Calculated properties

formula  symmetry  method  range-separation parameter [Å⁻¹]
Cs2Te3  Cmc21, no. 36  a fit to the RPA's screening (on r²SCAN's bands)  1.07
Nb2TiZnO8  P2, no. 3  a fit to the RPA's screening (on r²SCAN's bands)  1.44
Zr2Cu3LiO6  C2/m, no. 12  a fit to the RPA's screening (on r²SCAN's bands)  1.33
AlTl2F5  P4/mmm, no. 123  a fit to the RPA's screening (on r²SCAN's bands)  1.25